Q: What does r2SCAN give for Cs2Hg3S8Ti2 [#2]?
A: The lowest optical phonon frequency at Γ (imaginary shown as negative) is 17.89 1/cm.

Task: estimate the PET-OMat-S (machine-learned potential) result for CuMg4Tl [#97].
Answer: lowest optical phonon frequency at Γ (imaginary shown as negative) 73.05 1/cm

Q: What does HSE06+D3 give for bismuth trifluoride (BiF3) [#63]?
A: The lowest optical phonon frequency at Γ (imaginary shown as negative) is 27.97 1/cm.

Task: estimate the SevenNet-0 (machine-learned potential) result for tin dioxide (SnO2) [#62].
Answer: lowest optical phonon frequency at Γ (imaginary shown as negative) 80.12 1/cm

Task: estimate the HSE06 result for perovskite rubidium calcium hydride.
Answer: lowest optical phonon frequency at Γ (imaginary shown as negative) 100.9 1/cm

Q: What does PET-MAD-S 1.6 (machine-learned potential) give for BaGaPdSr [#160] (at 2 GPa)?
A: The lowest optical phonon frequency at Γ (imaginary shown as negative) is 59.21 1/cm.

Q: What does PBEsol give for Co2CuTa2V [#12]?
A: The lowest optical phonon frequency at Γ (imaginary shown as negative) is 87.70 1/cm.

Task: estimate the HSE06 result for PbRb2Sb2 [#72] (constrained to the Cs2PbSb2 lattice).
Answer: lowest optical phonon frequency at Γ (imaginary shown as negative) 29.32 1/cm

Q: What does PET-MAD-S 1.6 (machine-learned potential) give for AsCs2F6Rb [#225] (uniaxially strained by +1.6% along [110])?
A: The lowest optical phonon frequency at Γ (imaginary shown as negative) is -66.62 1/cm.

Q: What does r2SCAN give for ordered Sc0.5Ga0.5N [#10] (-1.2% equibiaxial strain in (100))?
A: The lowest optical phonon frequency at Γ (imaginary shown as negative) is 96.40 1/cm.

Task: estimate the PBEsol result for HgZnSeS [Cc] (+2.4% uniaxial strain along [010], other dimensions held).
Answer: lowest optical phonon frequency at Γ (imaginary shown as negative) 34.40 1/cm

Q: What does PBEsol give for F6PtZr [#148]?
A: The lowest optical phonon frequency at Γ (imaginary shown as negative) is -55.97 1/cm.

Q: What does PET-OMat-S (machine-learned potential) give for As4CaCu4MgSr2 [#12]?
A: The lowest optical phonon frequency at Γ (imaginary shown as negative) is 63.69 1/cm.

Q: What does r2SCAN give for ordered GeS0.2Se0.2Te0.6 [#8]?
A: The lowest optical phonon frequency at Γ (imaginary shown as negative) is 38.92 1/cm.

Q: What does MACE-MPA-0 (machine-learned potential) give for Sr4NiAu [P4/mmm]?
A: The lowest optical phonon frequency at Γ (imaginary shown as negative) is 15.78 1/cm.

Q: What does rVV10 give for Br2Cl2Pt [#10]?
A: The lowest optical phonon frequency at Γ (imaginary shown as negative) is 53.57 1/cm.